First-principles data

Compound & Symmetry & Functional & Sizes of the largest moments within atomic spheres (U) [μB] \\
\hline
UTl$_2$RbI$_6$ & R3 & HSE06 hybrid DFT & 2.86 \\